DFT results

Task: estimate the HISS result for Mn3Si (trimanganese silicide) (Pm-3m) (remark: doubtful).
Answer: wavenumber of the lowest-lying optical phonon at the Brillouin zone centre (negative if imaginary) 159.4 cm-1

Q: What does r2SCAN with HSE06 band edges give for S vacancy in Zn3TeS2 (Cc) (site 4a at 0.4 0.26 0.64)?
A: The spectral width of the emission at room temperature (h⁺ capture, initial q = +1) is 0.54 eV.

Task: estimate the r2SCAN+rVV10 result for Ag2CdSnSeS3 (Cm).
Answer: electric field gradient V_zz at Ag -4.45 ×10²¹ V/m², Ag-site field-gradient asymmetry parameter 0.96, electric field gradient V_zz at Cd 3.89 ×10²¹ V/m², Cd-site field-gradient asymmetry parameter 0.26, electric field gradient V_zz at Sn -0.69 ×10²¹ V/m² and Sn-site field-gradient asymmetry parameter 0.39

Task: estimate the DFT (r2SCAN) result for Ni6SbTe2 (I4mm).
Answer: nearest-neighbour bond length d(Ni–Te) 2.48 Å, Ni–Ni nearest-neighbor distance 2.58 Å and nearest-neighbour bond length d(Ni–Sb) 2.58 Å

Q: What does DFT (PBEsol) give for IrPtNi3Al5 (P4mm)?
A: The average volume per atom is 12.6 Å3/atom.

Task: estimate the hybrid DFT (HSE06) result for LiCeTiO4 (P4/nmm).
Answer: calculated band gap 1.57 eV

Task: estimate the hybrid DFT (HSE06) result for PbRuO3 (Pnma) (at 4 GPa) (remark: doubtful: the cell isn't fully relaxed).
Answer: calculated band gap 0.00 eV

Task: estimate the DFT (r2SCAN) result for a neutral Ta-on-Nb antisite in Ti2Ta4Nb (P-1) (35-atom cell).
Answer: mean outward relaxation of the nearest neighbours around the defect 0.013 Å and maximum host-atom displacement 0.026 Å

Q: What does DFT (r2SCAN) give for BaSi6 (Im-3m)?
A: The interband ε_2 at 0.5 eV is 22, the interband ε_2 at 0.75 eV is 20, the interband ε_2 at 1 eV is 17, the interband ε_2 at 1.25 eV is 15, the interband ε_2 at 1.5 eV is 12 and the interband ε_2 at 2 eV is 4.5.

Task: estimate the r2SCAN with spin–orbit coupling result for electrons in Ba5Sb4 (Cmce) (remark: The undoped crystal's own electrons and holes change the coefficient by 10 μV/K or more up to 10¹⁹ per cm³ at 600 K and up to 10²⁰ at 900 K, and the second set's often at heavier doping and lower temperature too. Those values, of which some even have their sign reversed, hang on the gap, and on giving electrons and holes the same relaxation time. r2SCAN usually makes a gap too narrow. HSE06 gives these bands a gap of 0.69 eV).
Answer: maximum PF/τ at room temperature 25 ×10¹⁰ W/(m K² s), maximum PF/τ at 600 K 32 ×10¹⁰ W/(m K² s) and maximum PF/τ at 900 K 33 ×10¹⁰ W/(m K² s)

Task: estimate the r2SCAN+rVV10 result for CsPtUSe3 (Cmcm).
Answer: maximum integrated spin magnetization within an atomic sphere 1.82 μB and energy of the lowest competing magnetic order relative to the lowest altermagnetic order -74 meV per magnetic atom

Q: What does DFT (r2SCAN) give for LaAsO3 (P2_1/m)?
A: The net magnetization is 0.00 Bohr magnetons per atom.

Q: What does hybrid DFT (HSE06) give for GaPTeSe3 (P1)?
A: The calculated minimum direct energy gap is 2.09 eV, the calculated band gap including spin-orbit coupling is 1.60 eV and the calculated E_g^dir (with SOC) is 2.09 eV.

Task: estimate the r2SCAN+rVV10 result for C20H23N3O7 (P1).
Answer: distance to the convex hull 160 meV/atom, cohesive energy 4.92 eV atom⁻¹ and crystal density 1.50 g/cc

Q: What does DFT (r2SCAN) give for Pt2ScO6 (P-31m)?
A: The electric field gradient V_zz at Sc is -0.39 ×10²¹ V/m², the Sc-site field-gradient asymmetry parameter is 0.00, the absolute value of the nuclear quadrupole coupling constant of scandium is 2.08 MHz, the highest NQR transition frequency for Sc is 0.447 MHz, the electric field gradient V_zz at O is -12.1 ×10²¹ V/m² and the O-site field-gradient asymmetry parameter is 0.37.

Task: estimate the r2SCAN+U result for SrMg2NiF8 (Cmmm).
Answer: electric field gradient V_zz at Sr 6.50 ×10²¹ V/m², Sr-site field-gradient asymmetry parameter 0.23, absolute value of the nuclear quadrupole coupling constant of strontium 47.9 MHz, highest NQR transition frequency for Sr 7.95 MHz, electric field gradient V_zz at Mg 1.38 ×10²¹ V/m² and Mg-site field-gradient asymmetry parameter 0.83